Computed values

With r2SCAN, we obtain for Sc6ReRu7Sn2 (R-3m) a volume of the conventional unit cell (hexagonal axes, Z = 3) of 782.9 Å³.

Calculations on PaHBrCl (R3m) with r2SCAN+rVV10 yield a conventional cell volume (hexagonal axes, 12 atoms) of 264.1 Å³.

Calculations on Al5Ge3 (Pmma) with r2SCAN yield a unit cell volume of 598.4 Å³ and a number of formula units Z of 4.

With r2SCAN, we obtain for Sr2BC2N2(CN) (Cm) a unit-cell volume (18 atoms) of 293.0 Å³.

Calculations on Lu5In3 (P6_3/mcm) with PBEsol yield a volume of the conventional unit cell of 416.5 Å³ and a number of formula units Z of 2.

Calculations on MnCoAl2 (P4/mmm) with r2SCAN yield a unit cell volume of 49.48 Å³ and a number of atoms in the cell of 4.

With PBE+D3(BJ), we obtain for zinc-blende ZnSe (F-43m) a cell volume of 180.4 Å³, a number of formula units Z of 4 and a volume per atom of 22.55 Å³.

Calculations on BaSrTiS4 (P2_1/m) with r2SCAN yield a cell volume (Z = 2) of 383.3 Å³.

Calculations on InGaAl2O6 (R-3) with r2SCAN+D3(BJ) yield a unit cell volume (hexagonal axes) of 312.3 Å³ and a number of atoms in the cell of 30.

With Stillinger-Weber (force field), we obtain for Cd2SeTe (P3m1) a unit cell volume of 368.8 Å³ and a number of formula units Z of 3.

With PBEsol, we obtain for CaMn2O5 (Pmmn) a unit cell volume (16 atoms) of 180.2 Å³.

With PBEsol, we obtain for Zr3SnH (Pm-3m) a unit cell volume (5 atoms) of 87.04 Å³ and a volume per atom of 17.41 Å³.

Calculations on SmCo9Si2 (I4_1/amd) with r2SCAN yield a volume of the unit cell (Z = 4) of 593.3 Å³.

With PET-OMat-S+D3(BJ) (machine-learned potential), we obtain for Ba2Se3 (P-1) a unit cell volume (Z = 1) of 168.9 Å³.

Calculations on AlBP2 (P-6m2) with PBE+D3(BJ) yield a volume of the unit cell of 198.6 Å³ and a number of formula units Z of 3.

With PBEsol, we obtain for KNa2AsO4 (I-42m) a unit cell volume of 239.8 Å³ and a number of formula units Z of 2.